Ti4Ta2C5 in C2/m, (131) face, Ti4Ta2C5 termination above Ti4Ta2C5 | DFT-r2SCAN | shift of the outer C atoms toward the vacuum, relative to the slab midplane: 0.05 angstrom | shift of the outer Ta atoms toward the vacuum, relative to the slab midplane: -0.12 angstrom
CrN in Immm, (101) surface, ending in N over Cr | DFT-r2SCAN | shift of the outer N atoms toward the vacuum, relative to the slab midplane: -0.26 angstrom
Sr3(BO3)As in P63/mmc, (10-11) surface, ending in half a plane of As over Sr | DFT-r2SCAN | shift of the outer As atoms toward the vacuum, relative to the slab midplane: -0.20 angstrom
AgAlGe2O6 in C2/c, (110) surface, ending in half a plane of O over half a plane of O and Ag | DFT-r2SCAN | shift of the outer O atoms toward the vacuum, relative to the slab midplane: -0.27 angstrom
Rb2LiVCl6 in C2/m, (010) face, 2 Cl termination above Rb2LiVCl2 | r2SCAN+U | shift of the outer Cl atoms toward the vacuum, relative to the slab midplane: -0.14 angstrom
strontium metatantalate (SrTa2O6) in C2/m, (110) face, O termination above O and Ta | DFT-r2SCAN | shift of the outer O atoms toward the vacuum, relative to the slab midplane: 0.10 angstrom
NiIrO4 in Cmmm, (110) face, half a plane of Ni termination above O | DFT-r2SCAN | shift of the outer Ni atoms toward the vacuum, relative to the slab midplane: -0.42 angstrom
Ni3Sn in Pmmn, (100) face, Ni3Sn termination above Ni3Sn | DFT-r2SCAN | shift of the outer Ni atoms toward the vacuum, relative to the slab midplane: -0.07 angstrom | shift of the outer Sn atoms toward the vacuum, relative to the slab midplane: 0.16 angstrom